formula	space group	theory	result
AgZnIn3	P21/m	r²SCAN	E_hull 104 meV per atom; energy of cohesion 2.25 eV/atom; DOS at the Fermi level 0.32 per eV per atom; bare Sommerfeld coefficient 3.70 mJ/(mol K²); crystallographic density D_x 7.58 g/cm^3
Sc9Se2	Cmc21	r²SCAN	E_hull 45 meV per atom; energy of cohesion 4.38 eV/atom; DOS at the Fermi level 0.70 per eV per atom; bare Sommerfeld coefficient 18.3 mJ/(mol K²); crystallographic density D_x 3.83 g/cm^3
Y2IrIn	P4/mmm	r²SCAN	E_hull 43 meV per atom; energy of cohesion 5.20 eV/atom; DOS at the Fermi level 0.48 per eV per atom; bare Sommerfeld coefficient 4.52 mJ/(mol K²); crystallographic density D_x 8.58 g/cm^3; formation enthalpy with spin-orbit coupling -0.745 eV/atom
Na₂Ag₃Br₈	C2/m, No. 12	r2SCAN+rVV10	E_hull 54 meV per atom; energy of cohesion 2.53 eV/atom; DOS at the Fermi level 0.55 per eV per atom; bare Sommerfeld coefficient 16.9 mJ/(mol K²); crystallographic density D_x 4.50 g/cm^3
Ce2Sb	I4/mmm	r2SCAN+rVV10	E_hull 0.0 meV per atom; energy of cohesion 4.79 eV/atom; DOS at the Fermi level 1.30 per eV per atom; bare Sommerfeld coefficient 9.18 mJ/(mol K²); crystallographic density D_x 7.34 g/cm^3
Ag₄BrF₃	Cmmm, No. 65	r²SCAN	E_hull 36 meV per atom; energy of cohesion 2.88 eV/atom; DOS at the Fermi level 0.017 per eV per atom; bare Sommerfeld coefficient 0.32 mJ/(mol K²); crystallographic density D_x 7.01 g/cm^3
Y6NiRu5	Immm	r²SCAN	E_hull 22 meV per atom; energy of cohesion 5.39 eV/atom; DOS at the Fermi level 0.53 per eV per atom; bare Sommerfeld coefficient 15.1 mJ/(mol K²); crystallographic density D_x 7.80 g/cm^3
NpIr5P2	Immm	r²SCAN	E_hull 0.0 meV per atom; energy of cohesion 6.55 eV/atom; DOS at the Fermi level 0.28 per eV per atom; bare Sommerfeld coefficient 5.20 mJ/(mol K²); crystallographic density D_x 16.89 g/cm^3; formation enthalpy with spin-orbit coupling -0.681 eV/atom
LaNbB₄	P6/mmm, No. 191	r²SCAN	E_hull 40 meV per atom; energy of cohesion 6.49 eV/atom; DOS at the Fermi level 0.16 per eV per atom; bare Sommerfeld coefficient 2.22 mJ/(mol K²); crystallographic density D_x 6.78 g/cm^3
NiPdZnGa	F-43m, No. 216	r²SCAN	E_hull 80 meV per atom; energy of cohesion 3.68 eV/atom; DOS at the Fermi level 0.44 per eV per atom; bare Sommerfeld coefficient 4.12 mJ/(mol K²); crystallographic density D_x 9.56 g/cm^3
Pb2MnInBr8	P2/m	r2SCAN+U+rVV10	E_hull 96 meV per atom; DOS at the Fermi level 0.15 per eV per atom; bare Sommerfeld coefficient 4.3 mJ/(mol K²); crystallographic density D_x 5.24 g/cm^3; formation enthalpy with spin-orbit coupling -0.931 eV/atom
Ni₄Zn	I4/m, No. 87	r²SCAN	E_hull 19 meV per atom; energy of cohesion 4.10 eV/atom; DOS at the Fermi level 0.80 per eV per atom; bare Sommerfeld coefficient 9.45 mJ/(mol K²); crystallographic density D_x 9.13 g/cm^3
ScHf₂NbCo₈	R3m, No. 160	r²SCAN	E_hull 43 meV per atom; energy of cohesion 5.29 eV/atom; DOS at the Fermi level 0.70 per eV per atom; bare Sommerfeld coefficient 19.8 mJ/(mol K²); crystallographic density D_x 9.96 g/cm^3; formation enthalpy with spin-orbit coupling -0.206 eV/atom
La3Ni4Ge2Si2	Immm	r²SCAN	E_hull 16 meV per atom; energy of cohesion 5.09 eV/atom; DOS at the Fermi level 0.74 per eV per atom; bare Sommerfeld coefficient 19.2 mJ/(mol K²); crystallographic density D_x 6.83 g/cm^3
Pd₁₂Sn₃Sb	P4/mmm, No. 123	r²SCAN	E_hull 11 meV per atom; energy of cohesion 4.32 eV/atom; DOS at the Fermi level 0.21 per eV per atom; bare Sommerfeld coefficient 8.0 mJ/(mol K²); crystallographic density D_x 11.34 g/cm^3; formation enthalpy with spin-orbit coupling -0.465 eV/atom
Y₆SiTe₃S₂	C2/m, No. 12	r2SCAN+rVV10	E_hull 10 meV per atom; energy of cohesion 5.48 eV/atom; DOS at the Fermi level 0.37 per eV per atom; bare Sommerfeld coefficient 10.4 mJ/(mol K²); crystallographic density D_x 5.46 g/cm^3; formation enthalpy with spin-orbit coupling -1.765 eV/atom
Rb₃La₂PaSe₆	C2/m, No. 12	r2SCAN+rVV10	E_hull 24 meV per atom; energy of cohesion 4.73 eV/atom; DOS at the Fermi level 0.49 per eV per atom; bare Sommerfeld coefficient 13.9 mJ/(mol K²); crystallographic density D_x 5.23 g/cm^3; formation enthalpy with spin-orbit coupling -1.888 eV/atom
Sr₂AuGa₄Ge₃	P-4m2, No. 115	r²SCAN	E_hull 69 meV per atom; energy of cohesion 3.43 eV/atom; DOS at the Fermi level 0.31 per eV per atom; bare Sommerfeld coefficient 7.4 mJ/(mol K²); crystallographic density D_x 6.66 g/cm^3; formation enthalpy with spin-orbit coupling -0.433 eV/atom
MnAuSb	F-43m, No. 216	r²SCAN	E_hull 115 meV per atom; energy of cohesion 3.18 eV/atom; DOS at the Fermi level 0.33 per eV per atom; bare Sommerfeld coefficient 2.37 mJ/(mol K²); crystallographic density D_x 9.76 g/cm^3; formation enthalpy with spin-orbit coupling -0.111 eV/atom
Sr₆AgZn₅	Cmmm, No. 65	r²SCAN	E_hull 45 meV per atom; energy of cohesion 1.92 eV/atom; DOS at the Fermi level 0.66 per eV per atom; bare Sommerfeld coefficient 18.7 mJ/(mol K²); crystallographic density D_x 4.53 g/cm^3
La₂Ni₄AuP₃	P-4m2, No. 115	r²SCAN	E_hull 127 meV per atom; energy of cohesion 4.88 eV/atom; DOS at the Fermi level 0.52 per eV per atom; bare Sommerfeld coefficient 12.1 mJ/(mol K²); crystallographic density D_x 8.25 g/cm^3; formation enthalpy with spin-orbit coupling -0.876 eV/atom
NbMo₂Si₆	C222, No. 21	r²SCAN	E_hull 32 meV per atom; energy of cohesion 5.54 eV/atom; DOS at the Fermi level 0.25 per eV per atom; bare Sommerfeld coefficient 5.31 mJ/(mol K²); crystallographic density D_x 6.11 g/cm^3
MnRh₁₄Pt	P4/mmm, No. 123	r²SCAN	E_hull 31 meV per atom; energy of cohesion 5.38 eV/atom; DOS at the Fermi level 1.17 per eV per atom; bare Sommerfeld coefficient 44.3 mJ/(mol K²); crystallographic density D_x 12.69 g/cm^3; formation enthalpy with spin-orbit coupling -0.065 eV/atom
Bi₄SeS₂	R-3m, No. 166	r2SCAN+rVV10	E_hull 42 meV per atom; energy of cohesion 3.00 eV/atom; DOS at the Fermi level 0.11 per eV per atom; bare Sommerfeld coefficient 1.82 mJ/(mol K²); crystallographic density D_x 7.97 g/cm^3; formation enthalpy with spin-orbit coupling -0.225 eV/atom